DFT results

r2SCAN+rVV10 run on hafnium triiodide (P6₃/mcm) finished: computed band gap = 0.00 eV
r2SCAN run on silicon (Imma) finished: hole mass (along c) = 0.33 m_e, hole mass (along b) = 0.38 m_e, hole mass (along a) = 0.49 m_e [experiment: Si (Fd-3m): hole mass 0.49 m_e (300 K); Si (phase not stated): hole mass 0.56 m_e (4.2 K)]
r2SCAN run on Ag₂Al (P2₁/m) finished: states at the Fermi level per eV per atom of its element (Ag 4d) = 0.044, states at the Fermi level per eV per atom of its element (Al 3p) = 0.34
r2SCAN+rVV10 with HSE06 band edges run on praseodymium oxybromide (P4/nmm), Oᵢ center (remark: further charges may be stable) finished: emission width at 300 K (hole capture at charge -1) = 0.73 eV
HSE06 run on FrLuSe₂ (R-3m) finished: computed band gap = 2.55 eV
r2SCAN run on PaAgSbN (P4/nmm) finished: permittivity at 633 nm (ε1) = 9.8, permittivity at 633 nm (ε2) = 24
r2SCAN+rVV10 run on HI₈ (P-1) finished: computed band gap with spin-orbit coupling = 0.00 eV
r2SCAN+rVV10 run on Ge₂NbOF₇(011) slab (Pc) (remark: perhaps lowered by a distortion) finished: surface energy = 0.27 J/m²
r2SCAN run on Ti₂Nb₈Mo (C2/m) finished: width of hyperbolic range = 0.00 eV, mean interband ε2 from 800 to 2500 nm = 56
r2SCAN+rVV10 run on C₂₀H₂₂O₄ (C2) finished: elastic constant (C11) = 15.6 GPa, elastic constant (C12) = 8.1 GPa, elastic constant (C13) = 11.6 GPa, elastic constant (C22) = 20.9 GPa, elastic constant (C23) = 5.7 GPa, elastic constant (C33) = 19.6 GPa
r2SCAN+rVV10 run on As₂Te₂S (P-1) finished: field gradient Vzz (S) = -18.6 ×10²¹ V/m², field gradient's asymmetry (S) = 0.58, quadrupole coupling size (S) = 31.2 MHz, highest NQR line (S) = 16.5 MHz
SevenNet-l3i5 (machine-learned potential) run on γ-TiCu (P4/nmm), +3% biaxial strain in the (110) plane finished: lowest optical phonon at the zone centre (negative if imaginary) = 134.7 cm⁻¹